Calculated properties

PET-OMat-S (machine-learned potential) gives the magnesium cadmium zinc sulfide MgCdZn2S4 (Amm2) a conventional cell volume (16 atoms) of 357.3 Å³. r²SCAN gives the calcium tantalum sulfide CaTa4S8 (P63/mmc) a unit cell volume of 551.7 Å³, a number of formula units Z of 2 and a volume per atom of 21.22 Å³. r²SCAN predicts that the neptunium carbide Np2C3 (I-43d) has a conventional cell volume of 558.4 Å³ and a number of atoms in the cell of 40. BLYP predicts that intermetallic RuCoNiAl3 (P3m1) has a volume of the unit cell of 77.72 Å³ and a number of formula units Z of 1. r2SCAN+rVV10 predicts that the cesium barium antimonide CsBaSb (P63/mmc) has a unit cell volume (6 atoms) of 247.9 Å³. PBEsol gives intermetallic ScAg2Mg (Fm-3m) a conventional cell volume (Z = 4) of 294.2 Å³. PET-OMAD-S (machine-learned potential) gives SnSi3Ge4 (P-43m) a cell volume V of 182.9 Å³ and a number of atoms in the cell of 8. HSE06 predicts that LaY2In (P4/mmm) has a conventional cell volume of 126.2 Å³ and a number of formula units Z of 1. rev-vdW-DF2 predicts that the zinc telluride ZnTe (R-3m) has a unit cell volume (hexagonal axes, Z = 6) of 337.0 Å³ and a volume per atom of 28.08 Å³. HSE06 predicts that Na2GeO3 (Cmc21) has a unit cell volume of 334.1 Å³, a number of formula units Z of 4 and a volume per atom of 13.92 Å³. r2SCAN+rVV10 gives CrWO4 (C2/m) a cell volume V of 248.9 Å³, a number of formula units Z of 4 and a volume per atom of 10.37 Å³. r²SCAN gives BiSbO3 (Pna21) a volume of the conventional unit cell of 354.6 Å³, a number of formula units Z of 4 and a volume per atom of 17.73 Å³. HSE12 predicts that the barium molybdenum selenide BaMoSe3 (Pm-3m) has a conventional cell volume (5 atoms) of 125.1 Å³. MACE-MPA-0 (machine-learned potential) predicts that Hg2Cd2S3Se (P4/mmm) has a unit-cell volume of 177.4 Å³, a number of formula units Z of 1 and a volume per atom of 22.17 Å³. r²SCAN gives the titanium platinum nickel germanide Ti4Pt3NiGe4 (R3m) a unit cell volume (hexagonal axes, 36 atoms) of 608.6 Å³. PBE+D3(BJ) predicts that SbScSe2Te (R3m) has a volume of the conventional unit cell (hexagonal axes, Z = 3) of 393.4 Å³. r²SCAN gives the lithium aluminum niobium nitride LiAl2NbN4 (Pmn21) a volume of the unit cell (16 atoms) of 183.2 Å³. PBEsol predicts that the cobalt aluminum germanide CoAlGe (Imma) has a unit cell volume of 346.7 Å³, a number of formula units Z of 8 and a volume per atom of 14.45 Å³. PBEsol gives BaSrNCl (R3m) a unit cell volume (hexagonal axes) of 296.9 Å³ and a number of formula units Z of 3. LDA gives CuInSnTe4 (I-4) a volume of the conventional unit cell (Z = 2) of 440.1 Å³. WC gives the gold indium gallium telluride Au2InGaTe4 (I-42m) a unit cell volume (16 atoms) of 497.5 Å³ and a volume per atom of 31.09 Å³. r²SCAN gives intermetallic CaAl3 (Cmcm) a volume of the conventional unit cell (Z = 4) of 334.4 Å³ and a volume per atom of 20.90 Å³. r2SCAN+rVV10 predicts that SrGe2 (P-3m1) has a unit cell volume of 75.00 Å³ and a number of formula units Z of 1. r²SCAN gives Bi2CmTiNbO9 (P21) a volume of the unit cell of 371.3 Å³ and a number of atoms in the cell of 28. PET-OMat-S (machine-learned potential) predicts that Fe2OSe (R-3m) (remark: not the ground state) has a volume of the conventional unit cell (hexagonal axes, Z = 3) of 176.4 Å³ and a volume per atom of 14.70 Å³. r²SCAN predicts that the lanthanum hafnium nitride LaHf2N4 (Pnma) has a volume of the unit cell (28 atoms) of 375.8 Å³. PBEsol predicts that GaScO3 (C2/m) has a conventional cell volume of 218.9 Å³ and a number of atoms in the cell of 20. r2SCAN+D3(BJ) predicts that the magnesium gallium selenide MgGa2Se4 (R-3m) has a volume of the conventional unit cell (hexagonal axes) of 502.9 Å³, a number of atoms in the cell of 21 and a volume per atom of 23.95 Å³. PBEsol predicts that the lithium sodium aluminum selenide LiNaAl2Se4 (Fmm2) has a volume of the unit cell of 787.8 Å³ and a number of formula units Z of 4. r²SCAN gives CuHg2InSe4 (I-42m) a volume of the conventional unit cell of 431.5 Å³ and a number of formula units Z of 2. LDA predicts that the cadmium beryllium zinc sulfide CdBeZn2S4 (R3m) has a cell volume (hexagonal axes, Z = 3) of 445.7 Å³. PBEsol predicts that CaNi2SiAs (I4mm) has a volume of the unit cell (Z = 2) of 153.1 Å³ and a volume per atom of 15.31 Å³.